Computed values

triclinic Ca2TaVO6 (P-1, no. 2) | r2SCAN+U | cell volume 234.0 Å³ | number of atoms in the cell 20
orthorhombic SAsF3 (Pnma, no. 62) | rev-vdW-DF2 (remark: doubtful: it relaxed to a cell whose proportions differ from the given one's by over 8%) | unit cell volume 422.0 Å³ | number of formula units Z 4
VCoGe2 (P4/nmm) | vdW-DF2 | cell volume V (8 atoms) 120.5 Å³ | volume per atom 15.07 Å³
orthorhombic V2O5 (Pnma, no. 62) | r2SCAN+rVV10 | conventional cell volume (Z = 4) 346.4 Å³
triclinic SnSi2Ge3 (P1, no. 1) | DFT (PBEsol) | volume of the conventional unit cell (Z = 1) 141.3 Å³ | volume per atom 23.56 Å³
rhombohedral CaHgO2 (R-3m, no. 166) | PET-OMAD-S (machine-learned potential) | unit cell volume (hexagonal axes) 203.6 Å³ | number of formula units Z 3
rhombohedral CaZn2Ti2Ta2O12 (R-3, no. 148) | HSE06 hybrid DFT | unit cell volume (hexagonal axes) 669.2 Å³ | number of formula units Z 3
SrPb5Te6 (C2/m) | DFT (PBEsol) | unit cell volume 815.6 Å³ | number of formula units Z 2 | volume per atom 33.98 Å³
trigonal Lu2CuAl3 (P3m1, no. 156) | DFT (PBEsol) | cell volume (6 atoms) 112.9 Å³ | volume per atom 18.82 Å³
tetragonal ordered BaCl0.4Br1.6 (P4/n, no. 85) | PET-OMAD-S (machine-learned potential) | volume of the conventional unit cell 1022 Å³ | number of atoms in the cell 30 | volume per atom 34.05 Å³
triclinic NH4P4NH2I8 (P1, no. 1) | r2SCAN+D4 | unit-cell volume 555.6 Å³ | number of formula units Z 1
C14 ZrAl2 (P6_3/mmc, no. 194) | MACE-MPA-0 (machine-learned potential) | unit cell volume 212.3 Å³ | number of atoms in the cell 12
tetragonal CO2 (P4_2/mnm, no. 136) | HSE06+D3 (remark: doubtful: two programs disagree under rVV10) | unit cell volume 90.98 Å³ | number of atoms in the cell 6 | volume per atom 15.16 Å³
Ru2Pt3 (R-3m) | r2SCAN meta-GGA | conventional cell volume (hexagonal axes) 219.1 Å³ | number of formula units Z 3
trigonal Al2B2P3N (P3m1, no. 156) | r2SCAN+SOC | cell volume 106.5 Å³ | number of formula units Z 1
rhombohedral NaAs3 (R-3m, no. 166) | WC | cell volume V (hexagonal axes, 12 atoms) 399.7 Å³
orthorhombic NbSBr (Imm2, no. 44) | r2SCAN meta-GGA | unit cell volume (Z = 8) 549.1 Å³
spinel Zn2SnO4 (Fd-3m, no. 227) | DFT (PBE) | cell volume (Z = 8) 678.0 Å³
hexagonal Ti3Co3GeSi2 (P-62m, no. 189) | SevenNet-0 (machine-learned potential) | unit cell volume 119.8 Å³ | number of atoms in the cell 9
rhombohedral ordered In0.5Ga0.5N (R-3m, no. 166) | MACE-MPA-0+D3(BJ) (machine-learned potential) | unit cell volume (hexagonal axes) 132.4 Å³ | number of atoms in the cell 12
CsLuS2 (R-3m) | r2SCAN meta-GGA | unit cell volume (hexagonal axes) 335.0 Å³ | number of atoms in the cell 12 | volume per atom 27.91 Å³
YIrAl6 (P4/mmm) | r2SCAN-L | cell volume V 148.2 Å³ | number of formula units Z 1 | volume per atom 18.52 Å³
monoclinic ordered CaZn0.5Cd0.5Si (C2/m, no. 12) | DFT (PBEsol) | unit cell volume (24 atoms) 515.3 Å³ | volume per atom 21.47 Å³
RbCr2F6 (P2/m) | r2SCAN+U | cell volume V (9 atoms) 131.7 Å³